Calculated properties

At the DFT (PBEsol) level, Ag2Sb (space group Fm-3m) shows a bulk modulus of 75 GPa.

At the r2SCAN meta-GGA level, HoV6Sn6 (space group P6/mmm) shows a bulk modulus of 129 GPa.

According to r2SCAN+U, Ba3CoNb2O9 (space group P-3m1) has a bulk modulus of 147 GPa.

At the r2SCAN meta-GGA level, D022 NbPd3 (space group I4/mmm) shows a bulk modulus of 217 GPa.

According to r2SCAN meta-GGA, Ba3Ga2Ge4O14 (space group P321) has a bulk modulus of 111 GPa.

According to r2SCAN meta-GGA, Al6Ga2Ru (space group P-62m) has a bulk modulus of 100 GPa.

According to rVV10, Se6Ti2Zr (space group R-3) has a bulk modulus of 37 GPa.

At the r2SCAN meta-GGA level, LaRhCuAl2 (space group P4/nmm) shows a bulk modulus of 97 GPa.